## MgLa6Ge2S14 (P3, No. 143), hole-type charge carriers
HSE06 + spin-orbit coupling results
thermoelectric power (TEP) at 900 K with doping of 1e+18 per cubic centimetre: 658 μV K⁻¹
thermoelectric power (TEP) at 900 K with doping of 1e+19 per cubic centimetre: 461 μV K⁻¹
thermoelectric power (TEP) at 900 K with doping of 1e+20 per cubic centimetre: 269 μV K⁻¹
thermoelectric power (TEP) at 900 K with doping of 1e+21 per cubic centimetre: 108 μV K⁻¹

## Ca2SeH2 (I4/mmm), on the lattice of Sr2SeH2
PBEsol results
remark: without LO-TO splitting
maximum zone-center phonon frequency (no LO-TO splitting): 869 1/cm

## SrGa4Al2 (Immm)
r2SCAN results
g(E_F): 0.29 per eV per atom

## Cd3MgTeSe3 (P1, No. 1)
r2SCAN results
V/N: 29.8 Å³/atom

## xenotime terbium phosphate, free carriers (electrons)
HSE06 results
thermoelectric power (TEP) at 600 K with doping of 1e+18 per cubic centimetre: -759 μV K⁻¹
thermoelectric power (TEP) at 600 K with doping of 1e+19 per cubic centimetre: -561 μV K⁻¹
thermoelectric power (TEP) at 600 K with doping of 1e+20 per cubic centimetre: -364 μV K⁻¹
thermoelectric power (TEP) at 600 K with doping of 1e+21 per cubic centimetre: -177 μV K⁻¹

## Ga2Pt2ZrHfLi2 (P-4m2, No. 115)
r2SCAN results
energy above hull (E_hull): 0.0 meV/atom
cohesive energy E_c: 4.94 eV per atom
theoretical density: 10.85 g/cm^3
formation enthalpy with spin-orbit coupling: -0.908 eV per atom

## Ca(OH)I·4H2O (P-1)
r²SCAN+rVV10 results
m_h* (14° from b*): 0.59 m_e
effective mass of holes at 14° to the a-axis: 6.1 m_e

## AgLaBaSeS2 (Cmcm, No. 63)
r²SCAN+rVV10 results
energy above hull (E_hull): 22 meV/atom
cohesive energy E_c: 4.98 eV per atom
theoretical density: 5.36 g/cm^3

## CuCo4GaSe8 (F-43m)
r2SCAN results
upper limit of the phonon spectrum: 307 1/cm
average phonon frequency: 195 1/cm
T_D derived from the average phonon frequency: 374 K
largest phonon band gap: 7 1/cm
vibrational energy at 0 K: 36.3 meV/atom
constant-volume specific heat capacity at 298 K: 0.322 J/g·K

## zirconium thallium carbide MAX phase
HSE06 + spin-orbit coupling results
σ_a/τ (undoped, 300 K): 470 ×10¹⁸ per Ω m s
σ_a/τ (undoped, 600 K): 470 ×10¹⁸ per Ω m s
σ_a/τ (undoped, 900 K): 460 ×10¹⁸ per Ω m s
c-axis electrical conductivity per relaxation time σ/τ of the undoped material at 300 K: 65 ×10¹⁸ per Ω m s
c-axis electrical conductivity per relaxation time σ/τ of the undoped material at 600 K: 64 ×10¹⁸ per Ω m s
c-axis electrical conductivity per relaxation time σ/τ of the undoped material at 900 K: 64 ×10¹⁸ per Ω m s

## Cd2SrCs2O4 (C2/m, No. 12)
r2SCAN results
energy above hull (E_hull): 0.0 meV/atom
cohesive energy E_c: 3.49 eV per atom
theoretical density: 5.56 g/cm^3

## Ba4SrIn5Sn (P-6m2)
r2SCAN results
ħω_p (intraband, unscreened): 1.93 eV
lowest unscreened intraband plasma energy over electric-field directions: 1.59 eV
position of the lowest plasmon resonance: 9.71 eV
−ε_1/ε_2 at 633 nm: 0.08
α_s (opaque sample): 46 %
visible light transmittance of a 10 nm film: 26 %

## PtPd2Te3Se3 (R3, No. 146)
PBEsol results
V/N: 21.6 Å³/atom

## TbAuIn (P-62m)
r2SCAN results
nearest-neighbour Au–In distance: 2.83 Å
nearest-neighbour Tb–Au distance: 3.07 Å

## SrP2 (P21/c, No. 14)
r²SCAN + spin-orbit coupling results
remark: The undoped crystal's own electrons and holes change the coefficient by 10 μV/K or more up to 10¹⁸ per cm³ at 900 K, and the second set's often at heavier doping and lower temperature too. Those values hang on the gap, and on giving electrons and holes the same relaxation time. r2SCAN usually makes a gap too narrow. HSE06 gives these bands a gap of 1.44 eV
intrinsic Seebeck coefficient along the direction of highest electrical conductivity at 600 K: -244 μV K⁻¹
intrinsic Seebeck coefficient along the direction of highest electrical conductivity at 900 K: -146 μV K⁻¹
thermoelectric power of the undoped crystal along its least conducting principal axis at 600 K: -417 μV K⁻¹
thermoelectric power of the undoped crystal along its least conducting principal axis at 900 K: -314 μV K⁻¹

## GaCuSc (P-6m2, No. 187)
r2SCAN results
average volume of scandium atoms by Bader partitioning: 11.3 Å3
average volume of copper atoms by Bader partitioning: 17.9 Å3
average volume of gallium atoms by Bader partitioning: 20.0 Å3

## Cd3BeS4 (I-42m), interstitial H, in the growth that favours it most
r²SCAN with HSE06 band edges results
charge-state +1 formation energy (E_F at the VB maximum): 0.10 eV
charge-state -1 formation energy (E_F at the VB maximum): 4.32 eV

## Al3BC3 (P63cm, No. 185), magnesium-for-aluminum substitution, 6c site (0.35, 0, 0.89), most favorable growth conditions for this defect
r²SCAN with HSE06 band edges results
remark: further charges may be stable
charge-state -1 formation energy (E_F at the VB maximum): 2.32 eV

## YZn8 (I4/mmm)
r2SCAN results
spectral width of the hyperbolic regime: 0.00 eV
⟨ε_2^inter⟩ (800–2500 nm): 71

## Rb2Pt(CN)4 (Imma), holes
r²SCAN + spin-orbit coupling results
thermoelectric power (TEP) at 600 K with doping of 1e+18 per cubic centimetre: 685 μV K⁻¹
thermoelectric power (TEP) at 600 K with doping of 1e+19 per cubic centimetre: 486 μV K⁻¹
thermoelectric power (TEP) at 600 K with doping of 1e+20 per cubic centimetre: 286 μV K⁻¹
thermoelectric power (TEP) at 600 K with doping of 1e+21 per cubic centimetre: 69 μV K⁻¹

## ZnMgGeO4 (P4122, No. 91), 600 K
r2SCAN results
intragrain lattice thermal conductivity along a for a grain size of 100 nm: 3.6 W/m·K
intragrain lattice thermal conductivity along b for a grain size of 100 nm: 3.6 W/m·K
intragrain lattice thermal conductivity along c for a grain size of 100 nm: 3.9 W/m·K

## tantalum nitride (10-11) (P-62m)/Ca3Ti2O7(100) interface
r²SCAN+rVV10 results
shortest distance across the interface: 1.90 Å
interface dipole barrier: 2.48 eV

## CsHg2Br5 (P21/m)
r²SCAN + spin-orbit coupling results
spin splitting of the valence band: 0.00 meV
k-linear spin-splitting coefficient of the valence band: 0.00 eV Å
spin splitting of the conduction band: 0.00 meV
spin-splitting strength α in the conduction band: 0.00 eV Å

## C10H10N4 (P21212, No. 18)
r²SCAN+rVV10 results
m_h* (∥ b): 0.90 m_e
hole effective mass along [100]: 3.0 m_e
c-axis hole mass m_h,c: 7.0 m_e

## CuV5C2 (Immm, No. 71)
PET-MAD-S 1.6 (machine-learned potential) results
Hill-averaged shear modulus G_H: 87.64 GPa
VRH-averaged elastic modulus E: 230.1 GPa
Poisson's ratio (Voigt–Reuss–Hill average): 0.313
longitudinal sound velocity v_l (polycrystalline): 7.074 km/s
aggregate shear-wave velocity V_S: 3.692 km/s
Θ_D (elastic): 552.1 K

## Sn4InAg3Ba2 (P-4m2, No. 115), tin-119 Mössbauer spectra
r2SCAN results
average Mössbauer isomer shift (IS) referenced to CaSnO3 or SnO2: 2.11 mm/s

## Co2La8Sr (C2/m, No. 12)
r2SCAN results
imaginary part of the interband dielectric function at 0.5 eV: 71
imaginary part of the interband dielectric function at 0.75 eV: 51
imaginary part of the interband dielectric function at 1 eV: 43
imaginary part of the interband dielectric function at 1.25 eV: 36
imaginary part of the interband dielectric function at 1.5 eV: 29
imaginary part of the interband dielectric function at 2 eV: 23

## Sc6MoO12 (R-3), electrons
r²SCAN + spin-orbit coupling results
remark: The electrons are so heavy that they may hop rather than move in bands, which the calculation assumes
thermoelectric power (TEP) at 600 K with doping of 1e+18 per cubic centimetre: -793 μV K⁻¹
thermoelectric power (TEP) at 600 K with doping of 1e+19 per cubic centimetre: -594 μV K⁻¹
thermoelectric power (TEP) at 600 K with doping of 1e+20 per cubic centimetre: -396 μV K⁻¹
thermoelectric power (TEP) at 600 K with doping of 1e+21 per cubic centimetre: -196 μV K⁻¹

## RuPS (P21/c, No. 14), 600 K
r2SCAN results
force from third-order IFCs as % of that from second-order IFCs at classical thermal displacements: 14
4ph percentage of the scattering rate of heat-carrying modes: 3
percentage contribution of tunneling to thermal conductivity: 1

## ruthenium aluminide (111)/1T'-MoTe2(001) interface
r²SCAN+rVV10 results
W_sep: 2.04 J/m2
shortest distance across the interface: 2.59 Å
ΔΦ (RuAl relative to MoTe2): -0.35 eV

## Ga5Pd2Y4 (P2/m, No. 10)
r2SCAN results
G-modulus: 34.5 GPa
E: 90.3 GPa
Poisson's ratio ν: 0.31
theoretical density: 6.53 g/cm^3
bulk modulus −V(∂P/∂V): 76.2 GPa
universal anisotropy factor A_U: 0.67

## Ru3Ba5O12 (Pnma, No. 62)
r2SCAN results
remark: With all its spins parallel, the crystal lies 29 meV per spin above this order in r2SCAN, which is far less than in the model. So its spins don't follow the model, and none of these values can be relied on
Curie–Weiss θ: -261 K